At the r2SCAN meta-GGA level, Mg3Cu4Ga2 (C2/m) shows a ΔE_f of -0.14 eV per atom. According to DFT-LDA, HfPt2Se3Te3 (P3m1) (remark: doubtful: it includes the strain energy of another functional's geometry) has a ΔE_f of -0.51 eV per atom. At the r2SCAN+U level, Sr4Cr3O10 (I4/mmm) shows a ΔE_f of -2.70 eV per atom. According to r2SCAN meta-GGA, the random-alloy phase of ZnSiAs1.781P0.219 (I-42d, No. 122) has a ΔE_f of -0.29 eV per atom. At the r2SCAN+rVV10 level, monoclinic Sr2PaP3 (C2/m, No. 12) shows a ΔE_f of -1.45 eV per atom. At the r2SCAN meta-GGA level, tetragonal La3Cu2 (P4/mbm, No. 127) shows a ΔE_f of -0.07 eV per atom. At the SevenNet-0 (machine-learned potential) level, orthorhombic SmYO2Br2 (Imma, No. 74) (remark: doubtful: it relaxed to a cell whose proportions differ from the given one's by over 8%) shows a ΔE_f of -2.99 eV per atom. According to HSEsol, rhombohedral Sr2CuO2Cl (R-3m, No. 166) has a ΔE_f of -2.30 eV per atom. At the r2SCAN meta-GGA level, rhombohedral NiCoO2 (R-3m, No. 166) shows a ΔE_f of -1.12 eV per atom. At the r2SCAN meta-GGA level, monoclinic La3Ru2Sn3 (C2/m, No. 12) shows a ΔE_f of -0.68 eV per atom. At the r2SCAN meta-GGA level, K4MgP14 (P1) shows a ΔE_f of -0.43 eV per atom. According to PET-OMAD-S (machine-learned potential), tetragonal HfIrRh2 (P4/mmm, No. 123) has a ΔE_f of -0.76 eV per atom.